First-principles data

At the r²SCAN level, Al₃Mn₂ [P4₁32] (evaluated at temperature T = 300 K) shows a third-order anharmonic force in classically sampled thermal configurations as a percent of the harmonic force of 15, a percent of heat-carrying phonon scattering due to four-phonon processes of 3 and a wave-like tunneling share of κL in percent of 8. At the r²SCAN+U level, spinel CdCr₂O₄ [Fd3̄m] (evaluated at temperature T = 600 K) shows a third-order anharmonic force in classically sampled thermal configurations as a percent of the harmonic force of 20, a percent of heat-carrying phonon scattering due to four-phonon processes of 7 and a wave-like tunneling share of κL in percent of 7.